Computed values

| Crystal | Space group | Method | Result |
|---|---|---|---|
| Pr3WO6(BO3) | No. 173 | DFT-r2SCAN | Pr RMS displacement per axis at 0 K 0.032 Å; W RMS displacement per axis at 0 K 0.027 Å; B RMS displacement per axis at 0 K 0.052 Å; O RMS displacement per axis at 0 K 0.057 Å |
| BaLaAgTe2S | No. 63 | r2SCAN+rVV10 | Ag RMS displacement per axis at 0 K 0.048 Å; Ba RMS displacement per axis at 0 K 0.041 Å; La RMS displacement per axis at 0 K 0.037 Å; Te RMS displacement per axis at 0 K 0.040 Å; S RMS displacement per axis at 0 K 0.054 Å |
| Zr2TiNi4Sb4 (zirconium titanium nickel antimonide) | No. 121 | DFT-r2SCAN | Zr RMS displacement per axis at 0 K 0.033 Å; Ti RMS displacement per axis at 0 K 0.042 Å; Ni RMS displacement per axis at 0 K 0.040 Å; Sb RMS displacement per axis at 0 K 0.033 Å |
| La2MoO6 (lanthanum molybdenum oxide) | No. 142 | DFT-r2SCAN | La RMS displacement per axis at 0 K 0.032 Å; Mo RMS displacement per axis at 0 K 0.038 Å; O RMS displacement per axis at 0 K 0.061 Å |
| α-MgH2 | - | DFT-r2SCAN | Mg RMS displacement per axis at 0 K 0.059 Å; H RMS displacement per axis at 0 K 0.139 Å |
| PdSe6Br2 | No. 2 | r2SCAN+rVV10 | Pd RMS displacement per axis at 0 K 0.043 Å; Se RMS displacement per axis at 0 K 0.049 Å; Br RMS displacement per axis at 0 K 0.054 Å |
| LaCoGe (lanthanum cobalt germanide) | No. 129 | DFT-r2SCAN | La RMS displacement per axis at 0 K 0.036 Å; Co RMS displacement per axis at 0 K 0.044 Å; Ge RMS displacement per axis at 0 K 0.041 Å |
| Pr2O2S | P-3m1 | DFT-r2SCAN | Pr RMS displacement per axis at 0 K 0.031 Å; O RMS displacement per axis at 0 K 0.056 Å; S RMS displacement per axis at 0 K 0.050 Å |
| FeN2 (iron nitride) | No. 58 | DFT-r2SCAN | Fe RMS displacement per axis at 0 K 0.035 Å; N RMS displacement per axis at 0 K 0.048 Å |
| Na8TiAs4 | Fd-3m | DFT-r2SCAN | Na RMS displacement per axis at 0 K 0.075 Å; Ti RMS displacement per axis at 0 K 0.044 Å; As RMS displacement per axis at 0 K 0.046 Å |
| Nd3GaO6 | Cmc21 | DFT-r2SCAN | Nd RMS displacement per axis at 0 K 0.031 Å; Ga RMS displacement per axis at 0 K 0.037 Å; O RMS displacement per axis at 0 K 0.056 Å |
| TiSnS3 (titanium tin sulfide) | No. 62 | r2SCAN+rVV10 | Ti RMS displacement per axis at 0 K 0.052 Å; Sn RMS displacement per axis at 0 K 0.050 Å; S RMS displacement per axis at 0 K 0.052 Å |
| Bi3Ru3O11 (bismuth ruthenium oxide) | No. 201 | DFT-r2SCAN | Bi RMS displacement per axis at 0 K 0.036 Å; Ru RMS displacement per axis at 0 K 0.030 Å; O RMS displacement per axis at 0 K 0.055 Å |
| Cu2NiSiS4 | No. 42 | DFT-r2SCAN | Cu RMS displacement per axis at 0 K 0.051 Å; Ni RMS displacement per axis at 0 K 0.047 Å; Si RMS displacement per axis at 0 K 0.048 Å; S RMS displacement per axis at 0 K 0.049 Å |
| FeSc2SnO6 | P1 | r2SCAN+U | Fe RMS displacement per axis at 0 K 0.043 Å; Sc RMS displacement per axis at 0 K 0.041 Å; Sn RMS displacement per axis at 0 K 0.031 Å; O RMS displacement per axis at 0 K 0.054 Å |
| Pd2O2F3 | No. 15 | DFT-r2SCAN | Pd RMS displacement per axis at 0 K 0.031 Å; O RMS displacement per axis at 0 K 0.053 Å; F RMS displacement per axis at 0 K 0.060 Å |